We ran PBEsol on SnKRbCl6 (space group I-4, no. 82) and found that its electron effective mass is 0.56 m_0.
When LaOBr (lanthanum oxybromide) (space group P4/nmm, no. 129) (on the lattice of YOBr) is calculated with HSE06+D3, the electron effective mass is 0.58 m_0.
We ran rVV10 on GaInSe2I2 (space group Cm, no. 8) and found that its electron effective mass is 0.17 m_0.
When CsAcC2O6 (space group C2/c, no. 15) is calculated with r2SCAN, the electron effective mass is 1.40 m_0.
When Xe (xenon) (space group Fm-3m, no. 225) (at 4 GPa) is calculated with HSE06+D3, the electron effective mass is 0.44 m_0.
When MoZnF6 (space group P-31c, no. 163) is calculated with r2SCAN+U, the electron effective mass is 12.00 m_0.
When Hg2C2S3I4 (space group P21/c) is calculated with r2SCAN+rVV10, the electron effective mass is 2.20 m_0.
We ran r2SCAN+rVV10 on TbRbSe2 (space group R-3m, no. 166) and found that its electron effective mass is 0.51 m_0.
When MgAlO(PO4) (space group P21/c) is calculated with r2SCAN, the electron effective mass is 0.49 m_0.
When AgErCaTe3 (space group P21/m, no. 11) is calculated with r2SCAN+rVV10, the electron effective mass is 0.36 m_0.
We ran r2SCAN on Mg3Fr2H8 (space group C2/m, no. 12) and found that its electron effective mass is 0.46 m_0.
When TaZr2MnO8 (space group C2/m, no. 12) is calculated with r2SCAN+U, the electron effective mass is 1.60 m_0.